YBi3O6 (Ia-3, No. 206) by r²SCAN -> bulk modulus 129 GPa
CaSn2Bi (P4/mmm, No. 123) by r2SCAN+rVV10 -> bulk modulus 50 GPa
YNbGe (I4/mmm, No. 139) by r²SCAN -> bulk modulus 105 GPa
AgBi2SbS5 (Cmc21, No. 36) by r2SCAN+rVV10 -> bulk modulus 39 GPa